DFT results

Compound & Symmetry & Functional & Result \\
\hline
(H$_{3}$O)LiSO$_{4}$ & Pna2$_{1}$ & an optimally tuned hybrid & calculated band-gap energy 10.49 eV \\
NbAs(001)/YB$_{6}$(111) interface & - & r²SCAN+rVV10 & shortest nearest-neighbour distance across the interface 2.20 Å \\